Calculated properties

## SrCuIn5 [P4bm]
r²SCAN results
magnetic moment: 0.00 μB/formula unit

## CrRh₃Pb₃Sn₂ [Fmmm]
PBE results
remark: another spin order may be lower
net magnetic moment: 3.20 μB per formula unit

## NiCo(TeO₃)₂ [P3]
r²SCAN+U results
total spin moment: 0.00 μB/formula unit

## RbSrCaCl₅ [Fmmm]
r²SCAN+rVV10 results
total magnetic moment per formula unit: 0.00 μB

## Cs2RhCl5 [P4/mmm]
r²SCAN results
total spin moment: 0.25 μB per formula unit

## HfTi3Bi3 [R-3]
r²SCAN results
net moment: 3.27 μB/formula unit

## Na₄IrS₄ [C2/m]
HSE06 results
remark: not the ground state
total spin moment: 3.00 μB per formula unit

## In₅Zr₈N₁₁ [R3̄m]
PBEsol results
magnetic moment: 0.00 μB per formula unit

## Cs2InAsI6 [Fm-3m]
r²SCAN+rVV10 results
total magnetization: 0.00 μB per formula unit

## BaCr₂Sb₂S [P4/mmm]
PBE results
remark: another spin order may be lower
magnetic moment: 7.05 μB per formula unit

## C₃₆H₂₂Br₃N₁₀ [P1̄]
rVV10 results
magnetic moment per formula unit: 0.08 μB

## Ca₅Ag₃ [I4/mcm]
r²SCAN results
net magnetisation per formula unit: 0.00 μB